DFT-r2SCAN predicts that orthorhombic Ba₃CO₃Cl₄ in #62 has a r2SCAN gap without the coupling of 5.40 eV.
DFT-r2SCAN predicts that K2CdPb in Cmcm has a r2SCAN gap without the coupling of 0.12 eV.
DFT-r2SCAN gives Bi2TeI in R-3m a r2SCAN gap without the coupling of 0.16 eV.
DFT-r2SCAN predicts that CsK2BS3 in Pmmn has a r2SCAN gap without the coupling of 3.02 eV.
DFT-r2SCAN gives monoclinic CuAsP in #14 a r2SCAN gap without the coupling of 0.79 eV.
DFT-r2SCAN gives orthorhombic Cd₂TlF₅ in #63 a r2SCAN gap without the coupling of 3.52 eV.
DFT-r2SCAN gives orthorhombic MnKO₄ in #62 a r2SCAN gap without the coupling of 2.26 eV.
DFT-r2SCAN predicts that cubic Rb₃SbSe₄ in #217 has a r2SCAN gap without the coupling of 1.93 eV.
DFT-r2SCAN predicts that monoclinic C₁₀H₁₈P₂Pb in #15 has a r2SCAN gap without the coupling of 2.18 eV.
DFT-r2SCAN predicts that orthorhombic Lu₂SeS₂ in #71 has a r2SCAN gap without the coupling of 2.07 eV.
DFT-r2SCAN gives monoclinic C₁₄H₁₂O₂Se in #15 a r2SCAN gap without the coupling of 4.06 eV.
DFT-r2SCAN gives CsAuSe2S in C2/c a r2SCAN gap without the coupling of 1.55 eV.